Simulation summary

Sr3NiSi2O8 (C2/c) by DFT (r2SCAN) (remark: another spin order may be lower) -> net magnetic moment 2.00 μB per formula unit
Pt6TlGe (I-42m) by DFT (r2SCAN) -> net magnetic moment 0.00 μB per formula unit
Y2AuGaO5 (P31m) by DFT (r2SCAN) -> net magnetic moment 0.00 μB per formula unit
Th7Al13 (P-6) by DFT (r2SCAN) -> net magnetic moment 0.00 μB per formula unit
HfTi2VS8 (Pmmm) by hybrid DFT (HSE06) (remark: another spin order may be lower) -> net magnetic moment 1.00 μB per formula unit
Fe2O3 (P-31c) by hybrid DFT (HSE06) -> net magnetic moment 0.00 μB per formula unit
Ca16Hf15TeO48 (P1) by PBE0 -> net magnetic moment 0.00 μB per formula unit
Mn3O3(AsO4) (Cm) by DFT (r2SCAN) -> net magnetic moment 12.00 μB per formula unit